At the r2SCAN+rVV10 shifted to the HSE06 gap level, C₉H₁₇NO₄ (P2₁) shows an onset of direct absorption at 1 per μm of 7.04 eV, a theoretical onset above band gap of 0.24 eV, an onset of direct absorption at 10 per μm of 7.25 eV, a direct absorption at 589 nm of 0.00 per μm and an efficiency of an ideal solar cell 0.5 μm thick by direct absorption of 0.0 %.
According to r2SCAN shifted to the HSE06 gap, CsGa(SeO3)2 (C2/m) has an onset of direct absorption at 1 per μm of 5.87 eV, a theoretical onset above band gap of 0.08 eV, an onset of direct absorption at 10 per μm of 6.08 eV, a direct absorption at 589 nm of 0.00 per μm and an efficiency of an ideal solar cell 0.5 μm thick by direct absorption of 0.0 %.
At the r2SCAN shifted to the HSE06 gap level, Cs3NbH8 (Cm) shows an onset of direct absorption at 1 per μm of 3.72 eV, a theoretical onset above band gap of 0.08 eV, an onset of direct absorption at 10 per μm of 3.97 eV, a direct absorption at 589 nm of 0.00 per μm and an efficiency of an ideal solar cell 0.5 μm thick by direct absorption of 0.5 %.
According to r2SCAN shifted to the HSE06 gap, sodium disilicate (Pbcn) has an onset of direct absorption at 1 per μm of 6.71 eV, a theoretical onset above band gap of 0.38 eV, an onset of direct absorption at 10 per μm of 8.11 eV, a direct absorption at 589 nm of 0.00 per μm and an efficiency of an ideal solar cell 0.5 μm thick by direct absorption of 0.0 %.
At the r2SCAN+U shifted to the HSE06 gap level, GaFeLiF₆ (P4₂nm) shows an onset of direct absorption at 1 per μm of 6.55 eV, a theoretical onset above band gap of 2.67 eV, an onset of direct absorption at 10 per μm of 8.11 eV, a direct absorption at 589 nm of 0.00 per μm and an efficiency of an ideal solar cell 0.5 μm thick by direct absorption of 0.0 %.
At the r2SCAN shifted to the HSE06 gap level, Hf₂Tb₂O₅S₂ (I4/mmm) (remark: 4f levels left out) shows an onset of direct absorption at 1 per μm of 3.72 eV, a theoretical onset above band gap of 0.22 eV, an onset of direct absorption at 10 per μm of 4.87 eV, a direct absorption at 589 nm of 0.00 per μm and an efficiency of an ideal solar cell 0.5 μm thick by direct absorption of 0.4 %.
At the r2SCAN shifted to the HSE06 gap level, RbLi2F3 (I4/mmm) shows an onset of direct absorption at 1 per μm of 9.68 eV, a theoretical onset above band gap of 0.19 eV, an onset of direct absorption at 10 per μm of 10.30 eV, a direct absorption at 589 nm of 0.00 per μm and an efficiency of an ideal solar cell 0.5 μm thick by direct absorption of 0.0 %.
According to r2SCAN shifted to the HSE06 gap + SOC, rubidium uranate (I4/mmm) has an onset of direct absorption at 1 per μm of 3.84 eV, a theoretical onset above band gap of 0.59 eV, an onset of direct absorption at 10 per μm of 4.47 eV, a direct absorption at 589 nm of 0.00 per μm and an efficiency of an ideal solar cell 0.5 μm thick by direct absorption of 0.3 %.
According to r2SCAN shifted to the HSE06 gap, Hg₂TlRbF₈ (P2/m) has an onset of direct absorption at 1 per μm of 4.17 eV, a theoretical onset above band gap of 0.61 eV, an onset of direct absorption at 10 per μm of 5.13 eV, a direct absorption at 589 nm of 0.00 per μm and an efficiency of an ideal solar cell 0.5 μm thick by direct absorption of 0.0 %.
According to r2SCAN+rVV10 shifted to the HSE06 gap, C₄H₁₂Si (Pnma) has an onset of direct absorption at 1 per μm of 7.28 eV, a theoretical onset above band gap of 0.07 eV, an onset of direct absorption at 10 per μm of 8.17 eV, a direct absorption at 589 nm of 0.00 per μm and an efficiency of an ideal solar cell 0.5 μm thick by direct absorption of 0.0 %.
According to r2SCAN shifted to the HSE06 gap, NiNa₂H₄ (I4/mmm) has an onset of direct absorption at 1 per μm of 2.78 eV, a theoretical onset above band gap of 0.01 eV, an onset of direct absorption at 10 per μm of 3.21 eV, a direct absorption at 589 nm of 0.00 per μm and an efficiency of an ideal solar cell 0.5 μm thick by direct absorption of 7.3 %.
At the r2SCAN+rVV10 shifted to the HSE06 gap level, C₁₅H₁₁Cl₂N₃O₂S (P1̄) shows an onset of direct absorption at 1 per μm of 3.74 eV, a theoretical onset above band gap of 0.06 eV, an onset of direct absorption at 10 per μm of 3.74 eV, a direct absorption at 589 nm of 0.00 per μm and an efficiency of an ideal solar cell 0.5 μm thick by direct absorption of 0.4 %.